Computed values

At the r2SCANh level, Sr4Ti5Si4O22 (C2/m) shows a heat of formation of -3.35 eV per atom.

At the SCAN level, Pb2Hg2S3Te (Pmmm) (remark: doubtful: it includes the strain energy of another functional's geometry) shows a heat of formation of -0.24 eV per atom.

At the DFT (r2SCAN) level, orthorhombic AlBiBa2S5 (Pnma, #62) shows a heat of formation of -1.66 eV per atom.

At the r2SCAN+U level, the random-alloy phase of NixMg1−xPdF6 (x = 0.25) (R-3, #148) shows a heat of formation of -2.23 eV per atom.

According to r2SCANh, hexagonal In2SrO4 (P6_3, #173) has a heat of formation of -2.01 eV per atom.

At the DFT (r2SCAN) level, orthorhombic Co2TiSc2 (Immm, #71) shows a heat of formation of -0.18 eV per atom.

According to DFT (PBEsol), monoclinic Mg4GeSe2S3 (Cm, #8) has a heat of formation of -1.15 eV per atom.

At the DFT (r2SCAN) level, rhombohedral Sr4N2BrI (R-3m, #166) shows a heat of formation of -1.48 eV per atom.

At the r2SCAN+rVV10 level, monoclinic Bi3Te2Se2 (C2/m, #12) shows a heat of formation of -0.27 eV per atom.

At the r2SCAN+rVV10 level, FeB-type HfSi (Pnma) shows a heat of formation of -0.88 eV per atom. Experimentally, it has a formation enthalpy of -142 kJ/mol (298 K).

According to r2SCAN+rVV10, rhombohedral LaHCl2 (R3m, #160) has a heat of formation of -2.17 eV per atom.

At the DFT (r2SCAN) level, hexagonal TlAu2Na (P6_3/mmc, #194) shows a heat of formation of -0.20 eV per atom.

At the DFT (r2SCAN) level, hexagonal Nb2TiC (P6_3/mmc, #194) shows a heat of formation of -0.36 eV per atom.

According to optB88-vdW, tetragonal Pt2YBa (P4/mmm, #123) (remark: doubtful: it includes the strain energy of another functional's geometry) has a heat of formation of -1.07 eV per atom.

At the DFT (r2SCAN) level, orthorhombic IrAgF7 (Pnma, #62) shows a heat of formation of -1.56 eV per atom.

According to DFT (r2SCAN), HfTiCo2B6 (Amm2) (1 + 1 superlattice) has a heat of formation of -0.70 eV per atom.

At the DFT (r2SCAN) level, orthorhombic CaKAsO4 (Cmcm, #63) shows a heat of formation of -2.27 eV per atom.

According to DFT (r2SCAN), orthorhombic Mn2TiB (Cmcm, #63) (remark: doubtful: it includes the strain energy of another functional's geometry) has a heat of formation of -0.34 eV per atom.

According to DFT (r2SCAN), tetragonal Mg2YGe (P4/mmm, #123) has a heat of formation of -0.41 eV per atom.

At the PET-MAD-S 1.6 (machine-learned potential) level, orthorhombic Cu3YSi2 (Cmmm, #65) shows a heat of formation of -0.43 eV per atom.

According to hybrid DFT (HSE06), trigonal GaHgRbF6 (P312, #149) has a heat of formation of -2.43 eV per atom.

At the DFT (r2SCAN) level, orthorhombic Au2PdBa5N (Cmc2_1, #36) shows a heat of formation of -0.62 eV per atom.

At the DFT (r2SCAN) level, orthorhombic AlInPAs (Pmm2, #25) shows a heat of formation of -0.51 eV per atom.

According to OFR2, tetragonal Al2VTi (I4/mmm, #139) (remark: doubtful: it includes the strain energy of another functional's geometry) has a heat of formation of -0.35 eV per atom.

According to r2SCAN+rVV10, cubic KCs3Ge11Si12 (Pm-3n, #223) has a heat of formation of -0.04 eV per atom.

According to DFT (r2SCAN), EuGa4 (I4/mmm) has a heat of formation of -0.50 eV per atom.

According to DFT (r2SCAN), orthorhombic PbCu2SeTe2 (Cmc2_1, #36) has a heat of formation of -0.18 eV per atom.

According to DFT (r2SCAN), SrCaAg2O4 (P-1) has a heat of formation of -1.73 eV per atom.

At the DFT (r2SCAN) level, triclinic GaBa3N3HF (P-1, #2) shows a heat of formation of -1.27 eV per atom.

At the hybrid DFT (HSE06) level, rhombohedral Fe3Hf2As2 (R3m, #160) shows a heat of formation of -0.06 eV per atom.

At the DFT (r2SCAN) level, cubic TiRu2Ge (Fm-3m, #225) shows a heat of formation of -0.76 eV per atom.

According to DFT (r2SCAN), triclinic Mo3AlO6 (P1, #1) has a heat of formation of -2.12 eV per atom.